Calculated properties

Within PET-OMat-S (machine-learned potential), ordered Si0.125Ge0.875 [P3m1, #156] is found to have a unit cell volume of 187.2 Å³ and a number of atoms in the cell of 8. HfTi3C2N2 [Pmmm, #47] was studied in GGA-PBEsol, where its cell volume equals 81.78 Å³ and its number of formula units Z equals 1. Within r2SCAN+rVV10, AgCdAlTe3 [Cc] is found to have a conventional cell volume of 760.1 Å³ and a number of formula units Z of 4. Within r2SCAN+U, Ca3ZnFe12Ti16O48 [Cm, #8] is found to have a cell volume (Z = 2) of 1677 Å³ and a volume per atom of 10.48 Å³.